{"formula": "Sc₃InN₄", "sg": "P4/mmm", "xc": "LDA", "cell volume V [Å³]": 89.79, "number of formula units Z": 1}
{"formula": "Ti₄NiCu", "sg": "P4/mmm", "xc": "PET-OMat-S (machine-learned potential)", "cell volume V (Z = 1) [Å³]": 90.27}
{"formula": "Y2ZnIn", "sg": "Fm-3m", "xc": "r2SCAN", "cell volume V (16 atoms) [Å³]": 395.5, "volume per atom [Å³]": 24.72}
{"formula": "GeSi4", "sg": "Cm", "xc": "SevenNet-l3i5 (machine-learned potential)", "cell volume V (20 atoms) [Å³]": 420.8}
{"formula": "TaNb₃AsP₃", "sg": "Cm", "xc": "PBEsol", "cell volume V [Å³]": 254.6, "number of formula units Z": 2}
{"formula": "C18H10I2N2O4", "sg": "P21/c", "xc": "rVV10", "cell volume V [Å³]": 809.7, "number of atoms in the cell": 72}
{"formula": "NaNCS", "sg": "R3m", "xc": "optB86b-vdW", "cell volume V (hexagonal axes) [Å³]": 231.2, "number of formula units Z": 3}
{"formula": "β-brass (CuZn)", "sg": "Pm3̄m", "xc": "r2SCAN", "cell volume V (Z = 1) [Å³]": 24.86}
{"formula": "LiPtGa₂", "sg": "Fm3̄m", "xc": "PET-OMAD-S (machine-learned potential)", "cell volume V [Å³]": 225.3, "number of formula units Z": 4, "volume per atom [Å³]": 14.08}
{"formula": "Zr₃Si₅C₈", "sg": "P3m1", "xc": "MACE-MPA-0 (machine-learned potential)", "cell volume V [Å³]": 202.6, "number of formula units Z": 1, "volume per atom [Å³]": 12.66}
{"formula": "RbCeOSe", "sg": "Pmm2", "xc": "PBEsol", "cell volume V [Å³]": 121.9, "number of atoms in the cell": 4}
{"formula": "Hg₂B", "sg": "P3̄m1", "xc": "OFR2", "cell volume V (Z = 2) [Å³]": 111.0}
{"formula": "Fe₂Co₃Ag₃", "sg": "P4mm", "xc": "PBE", "cell volume V (8 atoms) [Å³]": 111.2}
{"formula": "GeSiN₂O", "sg": "P2₁", "xc": "PBEsol", "cell volume V [Å³]": 129.0, "number of formula units Z": 2}
{"formula": "YTiGe", "sg": "I4/mmm", "xc": "BEEF-vdW", "cell volume V (Z = 4) [Å³]": 254.6}
{"formula": "LuCuS₂", "sg": "P6₃/mmc", "xc": "r2SCAN", "cell volume V [Å³]": 191.4, "number of atoms in the cell": 8}
{"formula": "NaC", "sg": "Immm", "xc": "WC", "cell volume V [Å³]": 140.4, "number of formula units Z": 4}
{"formula": "Cu₄ZnCdGe₂S₂Se₆", "sg": "Cm", "xc": "r2SCAN", "cell volume V (32 atoms) [Å³]": 690.7}
{"formula": "Sc3BN4", "sg": "P21/m", "xc": "PET-OMat-S (machine-learned potential)", "cell volume V (Z = 2) [Å³]": 184.5}
{"formula": "AgAl", "sg": "P6̄m2", "xc": "PET-OMAD-S (machine-learned potential)", "cell volume V (2 atoms) [Å³]": 32.17}
{"formula": "Pb₃Hf₂TiO₉", "sg": "Cm", "xc": "SevenNet-0 (machine-learned potential)", "cell volume V [Å³]": 420.1, "number of formula units Z": 2}
{"formula": "C10H24N2O4", "sg": "C2/m", "xc": "MACE-MPA-0+D3(BJ) (machine-learned potential)", "cell volume V (Z = 2) [Å³]": 708.9}
{"formula": "chalcopyrite cadmium silicon arsenide", "xc": "PBEsol", "cell volume V (16 atoms) [Å³]": 380.1}
{"formula": "Cu2Ge", "sg": "P4/nmm", "xc": "PBEsol", "cell volume V (6 atoms) [Å³]": 80.10}
{"formula": "LiAlB₄", "sg": "P6/mmm", "xc": "r2SCAN", "cell volume V [Å³]": 51.84, "number of formula units Z": 1}
{"formula": "Rb₂LaBiTe₂S₂", "sg": "P2/m", "xc": "r2SCAN", "cell volume V (8 atoms) [Å³]": 285.3, "volume per atom [Å³]": 35.67}
{"formula": "NaLuSeS", "sg": "P2/m", "xc": "r2SCAN", "cell volume V [Å³]": 184.9, "number of atoms in the cell": 8}
{"formula": "ScGe₃As₅", "sg": "P3m1", "xc": "r2SCAN+rVV10", "cell volume V (Z = 8) [Å³]": 1629}
{"formula": "CaPdIn₄", "sg": "Pmma", "xc": "r2SCAN", "cell volume V (Z = 2) [Å³]": 284.3}
{"formula": "α-Ga₄GeO₈", "xc": "revPBE+D3", "cell volume V (26 atoms) [Å³]": 295.1}
{"formula": "Mg2Cu6P5", "sg": "I4/mmm", "xc": "r2SCAN", "cell volume V (Z = 2) [Å³]": 372.1}
{"formula": "RbSb₄F₁₃", "sg": "I4/m", "xc": "r2SCAN+D3", "cell volume V (Z = 2) [Å³]": 581.8, "volume per atom [Å³]": 16.16}